a-Si$_{0.59}$Al$_{0.32}$Ti$_{0.09}$O$_{1.84}$ by r2SCAN with HSE06's shift (remark: a learned potential made the glass) => calculated Tauc gap 4.717 eV, refractive index at 633 nm 1.592
a-Ba$_{0.39}$Al$_{0.35}$Si$_{0.26}$O$_{1.44}$ by r2SCAN with HSE06's shift (remark: a learned potential made the glass) => calculated Tauc gap 5.710 eV, refractive index at 633 nm 1.672
a-Al$_{0.68}$Y$_{0.25}$Si$_{0.07}$O$_{1.54}$ by r2SCAN with HSE06's shift (remark: a learned potential made the glass) => calculated Tauc gap 6.082 eV, refractive index at 633 nm 1.743
amorphous tantalum silicon aluminum oxide (Si/(Ta+Si+Al) = 0.23, Al/(Ta+Si+Al) = 0.08) by r2SCAN with HSE06's shift (remark: a learned potential made the glass) => calculated Tauc gap 4.847 eV, refractive index at 633 nm 1.903
a-Ge$_{0.06}$As$_{0.19}$Te$_{0.68}$Se$_{0.07}$ by r2SCAN with HSE06's shift (remark: a learned potential made the glass; this method failed a lab check: Tauc gap, between like materials) => calculated Tauc gap 0.648 eV
amorphous silicon aluminum barium yttrium oxynitride (Al/(Si+Al+Ba+Y) = 0.19, Ba/(Si+Al+Ba+Y) = 0.1, Y/(Si+Al+Ba+Y) = 0.09, N/(N+O) = 0.47) by r2SCAN with HSE06's shift (remark: a learned potential made the glass) => calculated Tauc gap 5.004 eV, refractive index at 633 nm 1.831
a-Ta$_{0.63}$Zr$_{0.26}$La$_{0.11}$O$_{2.26}$ by r2SCAN with HSE06's shift (remark: a learned potential made the glass) => calculated Tauc gap 4.742 eV, refractive index at 633 nm 2.161
a-Ta$_{0.72}$Hf$_{0.15}$Zr$_{0.13}$O$_{2.36}$ by r2SCAN with HSE06's shift (remark: a learned potential made the glass) => calculated Tauc gap 4.792 eV, refractive index at 633 nm 2.093
a-Si$_{0.13}$Se$_{0.87}$ by r2SCAN with HSE06's shift (remark: a learned potential made the glass; this method failed a lab check: Tauc gap, between like materials) => calculated Tauc gap 1.569 eV
a-Sb$_{0.58}$Se$_{0.42}$ by r2SCAN with HSE06's shift (remark: a learned potential made the glass; this method failed a lab check: Tauc gap, between like materials) => calculated Tauc gap 0.514 eV
amorphous Ge33S37Se30 by r2SCAN with HSE06's shift (remark: a learned potential made the glass; this method failed a lab check: Tauc gap, between like materials) => calculated Tauc gap 1.877 eV
a-Al$_{0.72}$Hf$_{0.28}$O$_{1.64}$ by r2SCAN with HSE06's shift (remark: a learned potential made the glass) => calculated Tauc gap 5.774 eV, refractive index at 633 nm 1.823
a-Ge$_{0.36}$S$_{0.64}$ by r2SCAN with HSE06's shift (remark: a learned potential made the glass; this method failed a lab check: Tauc gap, between like materials) => calculated Tauc gap 2.372 eV
amorphous La39Ti37Si24 oxide by r2SCAN with HSE06's shift (remark: a learned potential made the glass) => calculated Tauc gap 4.555 eV, refractive index at 633 nm 2.025
a-Ge$_{0.14}$As$_{0.15}$Te$_{0.05}$Se$_{0.66}$ by r2SCAN with HSE06's shift (remark: a learned potential made the glass; this method failed a lab check: Tauc gap, between like materials) => calculated Tauc gap 1.648 eV
a-Hf$_{0.47}$Si$_{0.31}$Sr$_{0.16}$Al$_{0.06}$O$_{1.81}$ by r2SCAN with HSE06's shift (remark: a learned potential made the glass) => calculated Tauc gap 5.864 eV, refractive index at 633 nm 1.801
amorphous Si87B13 oxynitride with 28% N by r2SCAN with HSE06's shift (remark: a learned potential made the glass) => calculated Tauc gap 5.458 eV, refractive index at 633 nm 1.607
a-Ge$_{0.2}$Si$_{0.15}$As$_{0.17}$S$_{0.48}$ by r2SCAN with HSE06's shift (remark: a learned potential made the glass; this method failed a lab check: Tauc gap, between like materials) => calculated Tauc gap 1.618 eV
a-Hf$_{0.54}$Si$_{0.33}$Al$_{0.13}$O$_{1.94}$ by r2SCAN with HSE06's shift (remark: a learned potential made the glass) => calculated Tauc gap 5.956 eV, refractive index at 633 nm 1.798
amorphous Ta92Ti8 oxide by r2SCAN with HSE06's shift (remark: a learned potential made the glass) => calculated Tauc gap 4.582 eV, refractive index at 633 nm 2.104
a-Ge$_{0.42}$Te$_{0.22}$Se$_{0.12}$S$_{0.24}$ by r2SCAN with HSE06's shift (remark: a learned potential made the glass; this method failed a lab check: Tauc gap, between like materials) => calculated Tauc gap 0.806 eV
amorphous Sn41In28Hf24Zn7 oxide by r2SCAN with HSE06's shift (remark: a learned potential made the glass) => calculated Tauc gap 2.94 eV, refractive index at 633 nm 2.061
a-Si$_{0.69}$Zr$_{0.15}$Y$_{0.09}$B$_{0.07}$O$_{1.92}$ by r2SCAN with HSE06's shift (remark: a learned potential made the glass) => calculated Tauc gap 6.075 eV, refractive index at 633 nm 1.628
a-Nb$_{0.63}$Ta$_{0.37}$O$_{2.5}$ by r2SCAN with HSE06's shift (remark: a learned potential made the glass) => calculated Tauc gap 4.204 eV